| Formula | Space group | Case | Method | Remark | Result |
|---|---|---|---|---|---|
| ramsdellite TiO2 | Pnma | Re substituting for Ti, 1 in 8 | PBEsol | - | substitution energy E$_{sub}$ 5.87 eV |
| AmFr$_4$O$_5$ | No. 5 | - | r²SCAN | - | a-axis hole mass m$_h$,a 8.3 m₀; effective hole mass parallel to b 36 m₀ |
| Zr3Au6Fe2Co | C2/m | on the lattice of Zr3Ir6Fe2Co | PET-OMat-S (machine-learned potential) | - | softest optical mode frequency at q = 0 (negative if unstable) 50.41 cm-1 |
| Sr2LaTaN4 | Pmn21 | at 300 K | r²SCAN | - | κ$_{ph}$ 7.2 W/(m·K); isotopically pure lattice thermal conductivity 7.2 W/(m·K); lattice thermal conductivity of a polycrystal with 100 nm grains 4.6 W/(m·K); lattice thermal diffusivity (D$_{lat}$) 4.1 mm²/s; isochoric heat capacity per unit volume 1.73 MJ/(m³ K); heat-capacity-weighted mean anharmonic linewidth relative to frequency (%) 1.7 |
| interface of InP with In$_{0.8125}$Al$_{0.1875}$As$_{0.875}$P$_{0.125}$, strained to InP (001) | - | - | HSE06 + spin-orbit coupling | - | CBO (In$_{0.8125}$Al$_{0.1875}$As$_{0.875}$P$_{0.125}$ − InP) -0.153 eV; VBO (InP − In$_{0.8125}$Al$_{0.1875}$As$_{0.875}$P$_{0.125}$) -0.366 eV; theoretical E$_g$(InP) 1.384 eV; theoretical E$_g$(In$_{0.8125}$Al$_{0.1875}$As$_{0.875}$P$_{0.125}$) 0.865 eV |
| Pb4SnTe5 | I4/mmm | - | MACE-MPA-0 (machine-learned potential) | without LO-TO splitting | highest Γ-point phonon frequency 130 cm-1 |
| ReGd$_3$O$_7$ | No. 63 | - | r²SCAN | - | mass density 8.79 g/cm3 |
| CaZrO3 | R-3c | (10-11) surface, ending in O over Zr, from the bulk band edges | HSE06 | - | surface electron affinity (EA) 2.10 eV |
| ReKBr$_6$ | No. 15 | - | r2SCAN+rVV10 | - | ρλ figure of merit along the worst transport axis 448 ×10⁻¹⁶ Ω m²; transport spin polarization P$_t$ 100 % |
| Rb$_2$Te$_5$ | No. 12 | - | DD-RSH-CAM | - | theoretical smallest direct gap 1.180 eV |
| Ti$_2$Cu$_2$La$_2$Ba$_2$O$_{11}$ | No. 123 | - | r²SCAN | - | density of states effective mass for electrons 2.0 m₀; effective density of states in the conduction band at 300 K 7.3e+19 per cm³; energy separation to the next conduction band of the same spin 0.00 eV; effective mass of holes 0.60 m₀; valence-band density-of-states effective mass 2.7 m₀; valence band effective density of states N$_v$ at 300 K 1.1e+20 per cm³ |
| InTe3 | Cmcm | - | r2SCAN+rVV10 | - | CIELAB lightness 83; color coordinate a* 2; CIELAB b* (+ yellow, − blue) 5; C* (CIELAB color) 6 |
| Zn$_3$Sr$_2$Ge | No. 69 | - | r²SCAN | - | ħω_p (intraband, unscreened) 2.93 eV; smallest principal Drude plasma energy ħω_p 1.69 eV; position of the lowest plasmon resonance 11.36 eV; plasmonic FOM (−Re ε/Im ε) at 633 nm 0.82; percentage of solar radiation absorbed by an opaque slab 41 %; T$_{lum}$ (film thickness 10 nm) 45 % |
| Pb2SeI2 | R-3m | (0001) surface | r2SCAN+rVV10 | - | surface ionization energy 6.17 eV |
| Pd$_{12}$FeCr$_3$ | No. 123 | - | r²SCAN | - | DOS at the Fermi level 1.19 per eV per atom |
| MgB$_2$C$_2$ | No. 64 | C on the B site, site 8e at 0.25 0.09 0.25, in the growth that favours it most | r2SCAN with HSE06 band edges | - | energy of formation for net charge +1 with the electron chemical potential at the VBM -0.64 eV; energy of formation for net charge 0 with the electron chemical potential at the VBM 0.93 eV |